Task: estimate the r2SCAN result for Mn3Os13 [Amm2, No. 38].
Answer: volume of the unit cell (Z = 2) 444.2 Å³

Task: estimate the r²SCAN+rVV10 result for La6TcCo [P2_1/m, No. 11].
Answer: volume of the unit cell (Z = 2) 477.3 Å³

Task: estimate the r²SCAN+rVV10 result for LiPbF3 [Pnma, No. 62].
Answer: volume of the unit cell 236.6 Å³ and number of atoms in the cell 20

Q: What does r2SCAN give for Pt7Pd [Fm-3m, No. 225]?
A: The volume of the unit cell (Z = 4) is 488.4 Å³ and the volume per atom is 15.26 Å³.

Q: What does r2SCAN give for Pr4W8Si8C3 [P4/mmm, No. 123]?
A: The volume of the unit cell is 387.8 Å³ and the number of formula units Z is 1.

Q: What does r2SCAN give for Zr6AuC4 [Cmcm, No. 63]?
A: The volume of the unit cell is 678.5 Å³ and the number of atoms in the cell is 44.

Task: estimate the r2SCAN result for Sc3Rh3FeCo2Cd3 [Imm2] (remark: doubtful: it relaxed to a cell whose proportions differ from the given one's by over 8%).
Answer: volume of the unit cell (Z = 2) 387.4 Å³

Task: estimate the r²SCAN+rVV10 result for Mg(OH)F [Pnma].
Answer: volume of the unit cell 141.6 Å³, number of formula units Z 4 and volume per atom 8.850 Å³